Simulation summary

crystal & symmetry & method & Co-site V$_{zz}$ [×10²¹ V/m²] & quadrupole asymmetry parameter for cobalt & magnitude of the Co quadrupole coupling constant [MHz] & max. NQR freq. (Co) [MHz] & Ru-site V$_{zz}$ [×10²¹ V/m²] & quadrupole asymmetry parameter for ruthenium \\
\hline
Sr$_{3}$CoRu$_{2}$O$_{9}$ & P$\bar{3}$m1 & r²SCAN+U & 9.55 & 0.05 & 97.0 & 20.8 & -0.79 & 0.17 \\